Crystal; Symmetry; Theory; Result
tetragonal Co₂RhTi; P4/mmm; DFT (PBEsol); V/N 11.9 Å³/atom
YGaSi; Imma; r2SCAN meta-GGA; "Y-projected mean phonon frequency 137 cm^-1; Ga-projected mean phonon frequency 167 cm^-1; Si-projected mean phonon frequency 288 cm^-1"
tetragonal Ta₁₄V; P4₂/mnm; r2SCAN meta-GGA; ρλ product along the least favorable axis 31.6 ×10⁻¹⁶ Ω m²
cubic Na(110) on cubic YbHg(110); -; r2SCAN+rVV10; "separation work 0.886 J m-2; minimum atom–atom distance between film and substrate 3.22 angstrom; work function of Na minus that of YbHg -0.500 eV"